Formula & Symmetry & Theory & Conventional cell volume (Z = 2) [Å³] \\
\hline
AgCl & P63mc & GFN1-xTB (tight binding) & 110.7 \\